Computed values

Crystal  Symmetry  Case  Functional  Remark  Result  lab value
Y5Ni2Cu  #140  -  DFT (r2SCAN)  -  energy above hull 49 meV/atom; cohesive energy 4.44 eV/atom; states at Fermi level 1.10 per eV per atom; unenhanced Sommerfeld coefficient 20.72 mJ/(mol K²); density 5.58 g/cm³  -
PtRuNi2Si2  #99  -  PBEsol+DMFT  -  electronic heat capacity coefficient γ 9.582 mJ/(mol K²)  -
Sc2RuZn2  #139  -  PBEsol+DMFT  -  electronic heat capacity coefficient γ 3.535 mJ/(mol K²)  -
hexagonal PdTe  -  -  DFT (r2SCAN)  -  isochoric heat capacity (50 K) 26.8 J/(mol K); isochoric heat capacity (100 K) 41.6 J/(mol K); isochoric heat capacity (200 K) 47.6 J/(mol K); isochoric heat capacity (298 K) 48.8 J/(mol K); isochoric heat capacity (600 K) 49.6 J/(mol K); isochoric heat capacity (1000 K) 49.8 J/(mol K)  heat capacity = 12.23 cal/(mol K) (298 K)
SrHfP2  #166  -  r2SCAN, harmonic  -  ratio of the lowest phonon gap's upper edge to its lower (1 if there is no gap) by r2SCAN 1.13; zero-point energy by r2SCAN 35.0 meV per atom; vibrational entropy at 298 K by r2SCAN 125.2 J/(mol K)  -
MoFe3B4  #2  -  PBEsol+DMFT  -  electronic heat capacity coefficient γ 59.664 mJ/(mol K²)  -
Se-Ge-Te-Sb glass (24 at.% Ge, 21 at.% Te and 15 at.% Sb, balance Se)  -  -  r2SCAN+rVV10  a learned potential made the glass  vibrational entropy at 300 K 5.26 k_B per atom; zero-point energy 23.7 meV/atom  -
Sc3NiB7  #63  -  DFT (r2SCAN)  -  energy above hull 62 meV/atom; cohesive energy 6.19 eV/atom; states at Fermi level 0.30 per eV per atom; unenhanced Sommerfeld coefficient 7.9 mJ/(mol K²); density 4.15 g/cm³  -
TiGeO4  P2/c  -  r2SCAN, quasi-harmonic to first order, at constant pressure, with the electrons' part, if any  -  heat capacity at constant pressure at 300 K by r2SCAN 107.4 J/(mol K)  -
FeSb2  #58  -  DFT (PBEsol)  -  lowest optical phonon at the zone centre (negative if imaginary) 89.02 cm⁻¹; mean linear thermal expansion coefficient at 300 K 9.567 10⁻⁶/K; mean Grüneisen parameter at 300 K 1.662; heat capacity at constant pressure at 300 K 72.60 J/(mol K); entropy at 298.15 K 99.24 J/(mol K)  -
TmNiGa2  Cmcm  -  DFT (r2SCAN)  -  energy above hull 0.0 meV/atom; states at Fermi level 0.35 per eV per atom; unenhanced Sommerfeld coefficient 3.24 mJ/(mol K²); density 9.27 g/cm³  -
Pd8Al21 in which nickel replaces 3 of 16 palladium atoms  -  -  DFT (r2SCAN)  -  volume change on forming from the elements -1.52 %; heat of formation -0.540 eV/atom; energy above competing phases 0.0011 eV/atom  -
Nb3VS6  P6322  -  DFT (r2SCAN)  -  vibrational entropy (50 K) 8 J/(mol K); vibrational entropy (100 K) 44 J/(mol K); vibrational entropy (200 K) 138 J/(mol K); vibrational entropy (298 K) 217 J/(mol K); vibrational entropy (600 K) 377 J/(mol K); vibrational entropy (1000 K) 501 J/(mol K)  -
TmYb2(BO3)2  C2/m  -  DFT (r2SCAN)  -  energy above hull 198 meV/atom; states at Fermi level 0.17 per eV per atom; unenhanced Sommerfeld coefficient 4.5 mJ/(mol K²); density 8.52 g/cm³; net moment without the 4f moments of Tm 0.00 μB per formula unit; formation energy with spin-orbit coupling -2.998 eV/atom  -
VO2  #42  -  PBEsol+DMFT  -  electronic heat capacity coefficient γ 22.074 mJ/(mol K²)  -
Cr2FeRh9  #123  -  DFT (r2SCAN)  -  energy above hull 8 meV/atom; cohesive energy 5.19 eV/atom; states at Fermi level 0.85 per eV per atom; unenhanced Sommerfeld coefficient 24.1 mJ/(mol K²); density 11.1 g/cm³  -
Ca2Sc2Si2O  #139  -  DFT (r2SCAN)  -  isochoric heat capacity (50 K) 24.5 J/(mol K); isochoric heat capacity (100 K) 81.9 J/(mol K); isochoric heat capacity (200 K) 137.2 J/(mol K); isochoric heat capacity (298 K) 155.4 J/(mol K); isochoric heat capacity (600 K) 169.4 J/(mol K); isochoric heat capacity (1000 K) 172.9 J/(mol K)  -
MnRuRhAl  F-43m  -  DFT (r2SCAN)  -  energy above hull 8 meV/atom; cohesive energy 5.30 eV/atom; states at Fermi level 0.47 per eV per atom; unenhanced Sommerfeld coefficient 4.44 mJ/(mol K²); density 8.87 g/cm³  -
Cs4Ce3ThTe8  R-3m  -  r2SCAN+rVV10  -  energy above hull 6 meV/atom; cohesive energy 4.27 eV/atom; states at Fermi level 0.81 per eV per atom; unenhanced Sommerfeld coefficient 30.7 mJ/(mol K²); density 5.48 g/cm³  -
AgPtAsO6  P-31c  -  DFT (r2SCAN)  -  energy above hull 60 meV/atom; cohesive energy 3.87 eV/atom; states at Fermi level 0.28 per eV per atom; unenhanced Sommerfeld coefficient 5.85 mJ/(mol K²); density 7.75 g/cm³; formation energy with spin-orbit coupling -0.717 eV/atom  -
Zr2FePd  #123  -  PBEsol+DMFT  -  electronic heat capacity coefficient γ 18.716 mJ/(mol K²)  -
Sc2Ni2Si  #71  -  PBEsol+DMFT  -  electronic heat capacity coefficient γ 10.280 mJ/(mol K²)  -
Nd2Zn5Sn  #63  -  DFT (r2SCAN)  4f levels left out  energy above hull 0.0 meV/atom; states at Fermi level 0.40 per eV per atom; unenhanced Sommerfeld coefficient 7.52 mJ/(mol K²); density 7.41 g/cm³; formation energy with spin-orbit coupling -0.515 eV/atom  -
HfTi2N  #65  -  r2SCAN, harmonic  -  ratio of the lowest phonon gap's upper edge to its lower (1 if there is no gap) by r2SCAN 1.02; zero-point energy by r2SCAN 55.3 meV per atom; vibrational entropy at 298 K by r2SCAN 90.8 J/(mol K)  -
zircon-type BiVO4  -  -  r2SCAN, harmonic  -  ratio of the lowest phonon gap's upper edge to its lower (1 if there is no gap) by r2SCAN 1.61; zero-point energy by r2SCAN 63.5 meV per atom; vibrational entropy at 298 K by r2SCAN 147.6 J/(mol K)  -
Sr2NiB10  #55  -  DFT (r2SCAN)  -  energy above hull 60 meV/atom; cohesive energy 5.84 eV/atom; states at Fermi level 0.06 per eV per atom; unenhanced Sommerfeld coefficient 1.9 mJ/(mol K²); density 4.16 g/cm³  -
La2Ag5Al3  #115  -  DFT (r2SCAN)  -  energy above hull 72 meV/atom; cohesive energy 3.59 eV/atom; states at Fermi level 0.61 per eV per atom; unenhanced Sommerfeld coefficient 14.5 mJ/(mol K²); density 6.83 g/cm³  -
CuSiSO2  #26  pressure: 2 GPa  PBEsol+DMFT  -  electronic heat capacity coefficient γ 3.430 mJ/(mol K²)  -
La3Mg2Au3In  #38  -  DFT (r2SCAN)  -  energy above hull 0.0 meV/atom; cohesive energy 3.87 eV/atom; states at Fermi level 0.70 per eV per atom; unenhanced Sommerfeld coefficient 14.76 mJ/(mol K²); density 8.52 g/cm³; formation energy with spin-orbit coupling -0.800 eV/atom  -
La2Co2P2N  #12  -  DFT (r2SCAN)  -  energy above hull 154 meV/atom; cohesive energy 5.22 eV/atom; states at Fermi level 0.70 per eV per atom; unenhanced Sommerfeld coefficient 11.48 mJ/(mol K²); density 6.62 g/cm³  -
Rh2CrSi  Cmcm  -  DFT (r2SCAN)  -  energy above hull 11 meV/atom; cohesive energy 5.33 eV/atom; states at Fermi level 0.45 per eV per atom; unenhanced Sommerfeld coefficient 4.24 mJ/(mol K²); density 8.88 g/cm³  -
VSn2TaTe7Se  #6  pressure: 2 GPa  PBEsol+DMFT  -  electronic heat capacity coefficient γ 14.54 mJ/(mol K²)  -